C14H4O6 in P2_1/c by r2SCAN+rVV10 → electron effective mass along [010] 0.81 mₑ, me* along a 1.3 mₑ
C13H12AgN3O3 in P-1 by r2SCAN+rVV10 → effective electron mass at 3° to the [011] direction 2.2 mₑ, effective electron mass at 8° to the [1−11] direction 16 mₑ, effective electron mass at 23° to the [110] direction 30 mₑ
Sr5N2S2 in C2/m by r2SCAN+rVV10 → me* at 8° from c 0.26 mₑ, electron effective mass along [010] 0.35 mₑ, conduction-band effective mass 8° off the bc-plane normal 0.47 mₑ
RaCrP2O7 in P-1 by r2SCAN+U → me* along a 17 mₑ
Al10Si2O19 in Cmc2_1 by r2SCAN meta-GGA → electron effective mass along the c axis 0.46 mₑ, me* along a 0.50 mₑ, electron effective mass along [010] 0.71 mₑ
CmClF2 in Cmcm by r2SCAN meta-GGA → electron effective mass along [010] 7.2 mₑ, electron effective mass along the c axis 37 mₑ, me* along a 47 mₑ
Cu3(TeO3)2F2 in C2/m by r2SCAN+rVV10 → effective electron mass at 22° to the [101] direction 45 mₑ, electron effective mass perpendicular to that direction 13 mₑ
lutetium cobalt hydride LuCoH3 in Cmcm by r2SCAN meta-GGA → electron effective mass along [010] 0.45 mₑ, me* along a 0.55 mₑ, electron effective mass along the c axis 0.88 mₑ
europium cobalt oxide EuCoO3 in Pnma by r2SCAN+U → electron effective mass along [010] 5.4 mₑ, electron effective mass along the c axis 5.7 mₑ, me* along a 8.3 mₑ
C7H6ClNO3S in P2_1/c by r2SCAN+rVV10 → effective electron mass at 4° to the [10−1] direction 4.6 mₑ, effective electron mass at 15° to the [101] direction 9.4 mₑ, electron effective mass along [010] 13 mₑ
SrBi2SnS6 in R3 by r2SCAN+rVV10 → effective mass of electrons in the (001) plane 1.4 mₑ, electron effective mass along the c axis 1.6 mₑ
Rb2CdCl2F2 in I4/mmm by r2SCAN+rVV10 → effective mass of electrons in the (001) plane 0.55 mₑ, electron effective mass along the c axis 0.40 mₑ
KPtIO6 in P312 by r2SCAN meta-GGA → effective mass of electrons in the (001) plane 1.8 mₑ
CsSrI3 in Cmcm by r2SCAN+rVV10 → me* along a 0.36 mₑ, electron effective mass along [010] 0.66 mₑ, electron effective mass along the c axis 1.5 mₑ
KLa2GaO5 in I4/mcm by r2SCAN meta-GGA → effective mass of electrons in the (001) plane 1.1 mₑ, electron effective mass along the c axis 14 mₑ
K2CdHBr5 in Cmc21 by r2SCAN+rVV10 → me* along a 0.35 mₑ, electron effective mass along [010] 0.38 mₑ, electron effective mass along the c axis 0.52 mₑ
Ca2BiF in P4/nmm by r2SCAN meta-GGA → effective mass of electrons in the (001) plane 0.62 mₑ
rubidium thallium vanadium selenide RbTl2VSe4 in I-42m by r2SCAN+rVV10 → effective mass of electrons in the (001) plane 1.7 mₑ, electron effective mass along the c axis 6.3 mₑ
SrNiTeO6 in P312 by r2SCAN+U → effective mass of electrons in the (001) plane 2.4 mₑ, electron effective mass along the c axis 5.5 mₑ
C8H9NO4S in P-1 by r2SCAN+rVV10 → me* along a 2.1 mₑ, effective electron mass at 8° to the [01−1] direction 23 mₑ
Sr3Tc2O7 in I4/mmm by r2SCAN meta-GGA → effective mass of electrons in the (001) plane 1.1 mₑ, electron effective mass along the c axis 28 mₑ
ScNpBr6 in C2/m by r2SCAN+rVV10 → effective electron mass at 2° to the [101] direction 0.61 mₑ, electron effective mass along [010] 1.9 mₑ, me* along [10−1] 7.2 mₑ
Ag2HgSiSe3S in Cm by r2SCAN+rVV10 → electron effective mass along [010] 0.13 mₑ, conduction-band effective mass 20° off the bc-plane normal 0.23 mₑ, me* at 20° from c 0.28 mₑ
barium strontium lead sulfide BaSr2PbS4 in Imma by r2SCAN+rVV10 → electron effective mass along [010] 0.36 mₑ, me* along a 0.39 mₑ, electron effective mass along the c axis 1.4 mₑ
K2Bi2O5 in P1 by r2SCAN meta-GGA → conduction-band effective mass 16° off the bc-plane normal 1.2 mₑ, effective mass of electrons at an angle of 17° to the crystallographic b axis 2.0 mₑ, electron effective mass along a direction 12° from the reciprocal axis c* 4.4 mₑ
Li4ScCrO6 in C2 by r2SCAN+U → effective electron mass at 2° to the [10−1] direction 2.0 mₑ, effective electron mass at 2° to the [101] direction 5.7 mₑ, electron effective mass along [010] 30 mₑ
ordered Sr0.5Ca0.5O in R-3m by r2SCAN meta-GGA → effective mass of electrons in the (001) plane 0.54 mₑ, electron effective mass along the c axis 0.56 mₑ
copper neptunium chloride CuNpCl5 in C2/c by r2SCAN+rVV10 → effective electron mass at 7° to the [101] direction 3.9 mₑ, effective electron mass at 7° to the [10−1] direction 15 mₑ, electron effective mass along [010] 18 mₑ
RbAg2SbCl6 in R3 by r2SCAN+rVV10 → effective mass of electrons in the (001) plane 1.0 mₑ, electron effective mass along the c axis 12 mₑ
C7H9N3S in P21/c by r2SCAN+rVV10 → electron effective mass along [010] 1.1 mₑ, electron effective mass me* at 5° from a 5.4 mₑ, electron effective mass along a direction 5° from the reciprocal axis c* 6.8 mₑ
Ba2MgAsP in Cmc21 by r2SCAN+rVV10 → me* along a 0.26 mₑ, electron effective mass along the c axis 0.72 mₑ, electron effective mass along [010] 0.94 mₑ
cesium chromium selenide CsCr5Se8 in C2/m by r2SCAN meta-GGA → effective electron mass at 20° to the [101] direction 0.74 mₑ, electron effective mass along [010] 1.4 mₑ, effective electron mass at 19° to the [10−1] direction 6.5 mₑ